Within r2SCAN meta-GGA, ordered Ba0.1Sr0.6Ca0.3 (space group P-1) is found to have an energy above hull of 28 meV/atom, a cohesive energy of 1.89 eV/atom, a states at Fermi level of 0.99 per eV per atom, an unenhanced Sommerfeld coefficient of 2.34 mJ/(mol K²) and a density of 2.43 g/cm³.
a (001)-oriented Pt2Ni5 surface (space group I4/mmm) (12.0 Å thick) was studied in PBEsol+DMFT, where its electronic heat capacity coefficient γ equals 88.20 mJ/(mol K²).
Within r2SCAN meta-GGA, Mg6Ag10Zn (space group P-31m) is found to have an energy above hull of 88 meV/atom, a cohesive energy of 2.46 eV/atom, a states at Fermi level of 0.31 per eV per atom, an unenhanced Sommerfeld coefficient of 12.6 mJ/(mol K²) and a density of 6.97 g/cm³.
Within r2SCAN+rVV10, non-crystalline Te35As33Sb32 (remark: a learned potential made the glass) is found to have a vibrational entropy at 300 K of 5.57 k_B per atom and a zero-point energy of 20.6 meV/atom.
SrRh4Bi12 (space group Im-3) was studied in r2SCAN+rVV10, where its energy above hull equals 0.0 meV/atom, its cohesive energy equals 3.57 eV/atom, its states at Fermi level equals 0.45 per eV per atom, its unenhanced Sommerfeld coefficient equals 18.0 mJ/(mol K²), its density equals 10.81 g/cm³ and its formation energy with spin-orbit coupling equals -0.237 eV/atom.
Ti6GaP2 (space group P-62m) was studied in r2SCAN meta-GGA, where its energy above hull equals 47 meV/atom, its cohesive energy equals 5.08 eV/atom, its states at Fermi level equals 0.36 per eV per atom, its unenhanced Sommerfeld coefficient equals 7.56 mJ/(mol K²) and its density equals 5.04 g/cm³.
SrRh2Ge4 (space group P6_3/mmc) was studied in PET-MAD, harmonic, at constant volume, on a structure that the potential relaxed and DFT didn't, where its harmonic heat capacity at 298 K by a learned potential equals 167.3 J/(mol K).
La3Pd3Al (space group Cmcm) was studied in r2SCAN meta-GGA, where its energy above hull equals 32 meV/atom, its cohesive energy equals 4.76 eV/atom, its states at Fermi level equals 0.81 per eV per atom, its unenhanced Sommerfeld coefficient equals 13.30 mJ/(mol K²) and its density equals 7.51 g/cm³.
Ba6P2TeBr3 (space group C2/m) was studied in r2SCAN+rVV10, where its energy above hull equals 7 meV/atom, its cohesive energy equals 4.19 eV/atom, its states at Fermi level equals 0.26 per eV per atom, its unenhanced Sommerfeld coefficient equals 7.4 mJ/(mol K²), its density equals 4.63 g/cm³ and its formation energy with spin-orbit coupling equals -1.907 eV/atom.
Within r2SCAN meta-GGA, MgCoSi2 (space group Cmcm) is found to have an energy above hull of 55 meV/atom, a cohesive energy of 4.23 eV/atom, a states at Fermi level of 0.33 per eV per atom, an unenhanced Sommerfeld coefficient of 3.08 mJ/(mol K²) and a density of 4.26 g/cm³.
half-Heusler ScNiSb was studied in r2SCAN meta-GGA, where its isochoric heat capacity (50 K) equals 15.0 J/(mol K), its isochoric heat capacity (100 K) equals 43.2 J/(mol K), its isochoric heat capacity (200 K) equals 64.2 J/(mol K), its isochoric heat capacity (298 K) equals 69.6 J/(mol K), its isochoric heat capacity (600 K) equals 73.5 J/(mol K) and its isochoric heat capacity (1000 K) equals 74.4 J/(mol K).
Ca2PdAg (space group P2_1/m) was studied in r2SCAN meta-GGA, where its energy above hull equals 0.0 meV/atom, its cohesive energy equals 3.29 eV/atom, its states at Fermi level equals 0.41 per eV per atom, its unenhanced Sommerfeld coefficient equals 3.88 mJ/(mol K²) and its density equals 4.91 g/cm³.